Within PBE+D3(BJ), AsIn3Sb2 in Imm2, no. 44 is found to have a unit cell volume of 389.2 Å³ and a number of formula units Z of 2. Within DFT (r2SCAN), CTi3Zn3 in Fd-3m, no. 227 is found to have a unit cell volume (Z = 16) of 1520 Å³.